DFT results

[r2SCAN+rVV10] TaK3Se4 (Pnma, No. 62): effective mass of holes in the b direction = 1.4 m0, m*h,a = 1.7 m0, hole effective mass along the c axis = 3.5 m0
[r2SCAN] NaTl(SeO4)2 (C2/m): effective mass of holes in the b direction = 1.7 m0, mh* at 18° from [10−1] = 3.0 m0, mh* at 11° from [101] = 11 m0
[r2SCAN] Rb2Al2P2O (C2/m): effective mass of holes in the b direction = 0.29 m0, mh at 19° to the (001) plane normal = 7.0 m0, hole band mass in a direction inclined at 19° to [100] = 22 m0
[r2SCAN+U] Ba2BiCoO6 (I4/mmm): effective mass of holes in the a–b plane = 0.92 m0, hole effective mass along the c axis = 0.53 m0
[r2SCAN] BaIn2O4 (P21/c): effective mass of holes in the b direction = 0.69 m0
[r2SCAN+rVV10] TiSbO3Cl (C2/m, No. 12): hole band mass in a direction inclined at 7° to [100] = 1.2 m0, effective mass of holes in the b direction = 2.2 m0, mh at 7° to the (001) plane normal = 9.0 m0
[r2SCAN] Cs2KF3 (Immm): effective mass of holes in the b direction = 0.82 m0, m*h,a = 27 m0
[r2SCAN+U] Ti4Y3O12 (Pnma, No. 62): m*h,a = 29 m0, hole effective mass along the c axis = 38 m0
[r2SCAN+rVV10] β-cesium tin iodide: effective mass of holes in the a–b plane = 0.096 m0, hole effective mass along the c axis = 0.059 m0
[r2SCAN+rVV10] Mg2IBr3 (P-3m1, No. 164): effective mass of holes in the a–b plane = 1.8 m0, hole effective mass along the c axis = 4.2 m0
[r2SCAN] HfLi2Rb2O4 (C2/m, No. 12): mh* normal to the bc plane = 1.9 m0, effective mass of holes in the b direction = 3.8 m0, hole effective mass along the c axis = 5.5 m0
[r2SCAN+rVV10] U2TlK3Se6 (C2/m, No. 12): effective mass of holes in the b direction = 1.5 m0, mh at 18° to the (001) plane normal = 33 m0
[r2SCAN+rVV10] SnTl2As2Se6 (P-3, No. 147): effective mass of holes in the a–b plane = 0.74 m0, hole effective mass along the c axis = 1.3 m0
[r2SCAN+rVV10] Al2SbAs (I-42d, No. 122): effective mass of holes in the a–b plane = 0.50 m0, hole effective mass along the c axis = 0.46 m0
[r2SCAN+rVV10] PbYCuTe3 (Cmcm): m*h,a = 0.34 m0, hole effective mass along the c axis = 0.76 m0, effective mass of holes in the b direction = 0.92 m0
[r2SCAN+rVV10] In2CuPSe2 (I-4m2, No. 119): effective mass of holes in the a–b plane = 0.79 m0, hole effective mass along the c axis = 1.0 m0
[r2SCAN+rVV10] Fr2RhO3 (Cmcm): hole effective mass along the c axis = 8.5 m0, effective mass of holes in the b direction = 21 m0
[r2SCAN] GaAg2NaF6 (P2_1/c, No. 14): hole band mass in a direction inclined at 9° to [100] = 13 m0, mh at 9° to the (001) plane normal = 32 m0, effective mass of holes in the b direction = 49 m0
[r2SCAN+U+rVV10] VSrKCl6 (P-31c, No. 163): effective mass of holes in the a–b plane = 16 m0, hole effective mass along the c axis = 38 m0
[r2SCAN+U] V6Fe4Mg3O24 (P-1, No. 2): hole effective mass at 18° from the b axis = 5.8 m0, mh* at 28° from [110] = 10 m0
[r2SCAN] AGGS (P1, No. 1): mh* at 3° from [110] = 1.7 m0, mh* at 12° from [1−10] = 12 m0, mh at 12° to the (001) plane normal = 26 m0
[r2SCAN] NaPO2F2 (P-1, No. 2): mh* (8° from c) = 18 m0
[r2SCAN] RuLi2NaH5 (Immm, No. 71): m*h,a = 1.1 m0
[r2SCAN] Re2CuBa4O12 (C2/m, No. 12): hole band mass in a direction inclined at 2° to [100] = 5.0 m0, effective mass of holes in the b direction = 16 m0
[r2SCAN+rVV10] AgKSeCl6 (P312, No. 149): effective mass of holes in the a–b plane = 7.1 m0, hole effective mass along the c axis = 9.2 m0
[r2SCAN+U] CrTiMoO6 (P42nm): effective mass of holes in the a–b plane = 2.3 m0, hole effective mass along the c axis = 3.5 m0
[r2SCAN+rVV10] SiNCl (Pca21): effective mass of holes in the b direction = 3.0 m0, m*h,a = 3.7 m0, hole effective mass along the c axis = 6.0 m0
[r2SCAN+rVV10] InSbF4 (P2_1/c, No. 14): effective mass of holes in the b direction = 2.1 m0, mh at 10° to the (001) plane normal = 4.7 m0, hole band mass in a direction inclined at 10° to [100] = 11 m0
[r2SCAN] InNa2K3O4 (P2_1/c, No. 14): mh* at 11° from [10−1] = 11 m0, effective mass of holes in the b direction = 18 m0, mh* at 23° from [101] = 44 m0
[r2SCAN+rVV10] SnBiBS4 (P2_1, No. 4): hole band mass in a direction inclined at 3° to [100] = 0.65 m0, effective mass of holes in the b direction = 2.1 m0, mh at 3° to the (001) plane normal = 4.5 m0
[r2SCAN+rVV10] CeK3Br7 (Cm, No. 8): mh at 5° to the (001) plane normal = 0.86 m0, effective mass of holes in the b direction = 5.7 m0
[r2SCAN+rVV10] PoCl (C2/m, No. 12): mh at 7° to the (001) plane normal = 0.48 m0, effective mass of holes in the b direction = 2.8 m0, hole band mass in a direction inclined at 7° to [100] = 8.0 m0